Calculated properties

NaAg3SnTe4 [P-43m] by PBEsol => unit cell volume 295.4 Å³, number of formula units Z 1
CuAsSe [Pbcn] by r2SCAN+rVV10 => unit cell volume (Z = 24) 1518 Å³
GeSi7 [P-43m] by r2SCAN+rVV10 => unit cell volume (8 atoms) 162.4 Å³
Cu2SiTe3 [Cm] by PBEsol => unit cell volume (Z = 2) 307.8 Å³, volume per atom 25.65 Å³
BiPtInO6 [P4_2nm] by r2SCAN => unit cell volume 225.4 Å³, number of formula units Z 2
HfTiN [Pmn2_1] by PBEsol => unit cell volume 81.80 Å³, number of atoms in the cell 6, volume per atom 13.63 Å³
Ga2AlNSb2 [I-4m2] by PBE => unit cell volume 275.2 Å³, number of formula units Z 2, volume per atom 22.94 Å³
low-temperature Pb3O4 by r2SCAN+rVV10 => unit cell volume (28 atoms) 506.2 Å³